Calculated properties

r2SCAN+D3(BJ) gives trigonal Nb2 O1 Se3 [P3m1] (remark: without LO-TO splitting) a highest zone-center phonon of 465 cm⁻¹.

MACE-MPA-0 (machine-learned potential) gives rhombohedral Ge2 S1 Se3 Sn2 [R3m] (-0.75% uniaxial strain along [11-20]) (remark: without LO-TO splitting) a highest zone-center phonon of 224 cm⁻¹.

r2SCAN+rVV10 gives monoclinic SeS (selenium monosulfide) [C2] (remark: without LO-TO splitting) a highest zone-center phonon of 539 cm⁻¹.

r2SCAN meta-GGA predicts that monoclinic Ni3 Pt1 Si4 [P2₁/m] (remark: without LO-TO splitting) has a highest zone-center phonon of 432 cm⁻¹.

r2SCAN meta-GGA predicts that rhombohedral Al1 Ba1 In1 Pd1 [R3m] (remark: without LO-TO splitting) has a highest zone-center phonon of 263 cm⁻¹.

r2SCAN+rVV10 predicts that LaGaSe2 [Cm] (remark: without LO-TO splitting) has a highest zone-center phonon of 232 cm⁻¹.

GGA-PBEsol gives full-Heusler ScCo₂Sn (remark: without LO-TO splitting) a highest zone-center phonon of 265 cm⁻¹.

EAM (force field) gives tetragonal Cu1 Ta1 Ti1 [P4/nmm] (at 6 GPa) (remark: without LO-TO splitting) a highest zone-center phonon of 270 cm⁻¹.